Simulation summary

r2SCAN+rVV10 predicts that NaMn2CoPH5 (#107) has a magnetic moment of 0.00 μB/formula unit.

r2SCAN+rVV10 gives CaAg8Cd3Si4Te8Se8 (#5) a magnetic moment of 0.00 μB/formula unit.

rev-vdW-DF2 predicts that FeOCl-type ZrNCl has a magnetic moment of 0.00 μB/formula unit.

LDA gives V2CoNiSi2 (#160) a magnetic moment of 0.00 μB/formula unit.

LDA gives NaCl-type YTe a magnetic moment of 0.00 μB/formula unit.

r2SCAN gives Rb3CrGe2O7 (P63/mmc) (remark: another spin order may be lower) a magnetic moment of 3.00 μB/formula unit.

LDA gives CoAl (P63/mmc) a magnetic moment of 0.11 μB/formula unit.

r2SCAN gives Li2PoO3 (C2/m) a magnetic moment of 0.00 μB/formula unit.

r2SCAN gives Fe2Ta11Se8 (#58) a magnetic moment of 0.00 μB/formula unit.

PBE predicts that YCo3Ni2 (#65) has a magnetic moment of 4.81 μB/formula unit.

r2SCAN gives MgNiAl5 (P4/mmm) a magnetic moment of 0.00 μB/formula unit.

HSEsol predicts that Ti2Co4Al3 (#164) has a magnetic moment of 5.00 μB/formula unit.